Calculated properties

crystal	symmetry	method	unit cell volume (Z = 1) [Å³]
LiAgB2Si2	P-3m1, #164	MACE-MPA-0 (machine-learned potential)	80.34
CaCd2As2	P-3m1, #164	HSE06	121.8